formula, symmetry, functional, result
orthorhombic SrYCuTe3, "Pnma, no. 62", r2SCAN+rVV10 shifted to the HSE06 gap, "na(589 nm) 3.28; refractive index at 589 nm for light polarized along b 3.24; n (E ∥ c, λ = 589 nm) 3.28"
trigonal NaLiSrZnAs2, "P3m1, no. 156", r2SCAN+rVV10, net spin moment 0.0 Bohr magnetons per atom
cubic perovskite cesium calcium hydride, -, r²SCAN, Vzz at the Cs nucleus 0.00 ×10²¹ V/m²; Vzz at the Ca nucleus 0.00 ×10²¹ V/m²; Vzz at the H nucleus 0.36 ×10²¹ V/m²; η of the EFG at H 0.00; unsigned quadrupole coupling constant (QCC) of H 0.025 MHz; highest-frequency H NQR line 0.019 MHz
monoclinic PbCdGeO5, "C2/c, no. 15", r²SCAN, hole effective mass mh* at 4° from [100] 2.9 m_e; hole effective mass mh* at 4° from the (001) normal 4.3 m_e; hole effective mass along the b axis 16 m_e